compound & case & method & grain-interior phonon thermal conductivity parallel to a at 100 nm grain size [W/mK] & κ$_{L}$ along b in a single 100 nm grain [W/mK] & c-axis lattice thermal conductivity of a single 100 nm grain [W/mK] \\
\hline
defect chalcopyrite zinc gallium selenide & at 300 K & r²SCAN & 3.8 & 3.8 & 5.0 \\